Compound	Symmetry	Functional	Result
Cu$_7$In	Fm$\bar{3}$m	DFT (r2SCAN)	energy above the ground-state hull 57 meV atom⁻¹; E$_{coh}$ per atom 3.67 eV/atom; electronic DOS g(E$_F$) 0.28 per eV per atom; γ$_{band}$ 5.28 mJ/(mol K²); volumetric mass density 9.16 g/cm3
NbWSe$_2$Te$_2$	P3m1	PBEsol+DMFT	electronic heat capacity coefficient 10.932 mJ/(mol K²)
TaVMn	Imma	PBEsol+DMFT	electronic heat capacity coefficient 11.553 mJ/(mol K²)
LaNi$_2$SbC	Cmcm	PBEsol+DMFT	electronic heat capacity coefficient 8.540 mJ/(mol K²)
Mo$_3$Cr	P4/mmm	PBEsol+DMFT	electronic heat capacity coefficient 5.952 mJ/(mol K²)
Mg$_4$AgZn	I422	r²SCAN, harmonic	ω$_{upper}$/ω$_{lower}$ of the lowest phonon gap (r2SCAN, 1 if none) 1; zero-point energy (ZPE) calculated with r2SCAN 30.2 meV atom⁻¹; S$_{vib}$(298 K, r2SCAN) 204.0 J/(mol K)
Ba$_3$MnSn$_2$O$_9$	P$\bar{3}$m1	r²SCAN+U	heat capacity at 50 K and constant volume 50 J/(mol K); heat capacity at 100 K and constant volume 144 J/(mol K); heat capacity at 200 K and constant volume 258 J/(mol K); heat capacity at 298 K and constant volume 309 J/(mol K); heat capacity at 600 K and constant volume 354 J/(mol K); heat capacity at 1000 K and constant volume 368 J/(mol K)
TlFe$_2$S$_3$	P2$_1$/m	DFT (r2SCAN)	entropy of lattice vibrations at 50 K 48.6 J/(mol K); entropy of lattice vibrations at 100 K 96.0 J/(mol K); entropy of lattice vibrations at 200 K 169.2 J/(mol K); entropy of lattice vibrations at 298 K 221.4 J/(mol K); entropy of lattice vibrations at 600 K 321.0 J/(mol K); entropy of lattice vibrations at 1000 K 396.0 J/(mol K)